{"formula": "Pd₇Cu₄Sn", "sg": "P3̄m1, trigonal", "xc": "r2SCAN meta-GGA", "computed band gap [eV]": 0.00}
{"formula": "Nb5Cr", "sg": "P4/mmm", "xc": "MS2", "computed band gap [eV]": 0.00}
{"formula": "ordered Mg₀.₇₅Zn₀.₂₅O", "sg": "P4̄3m, cubic", "xc": "HSE06 hybrid DFT", "computed band gap [eV]": 4.45}
{"formula": "Ti₂MoPd", "sg": "P4/mmm, tetragonal", "xc": "LAK", "computed band gap [eV]": 0.00}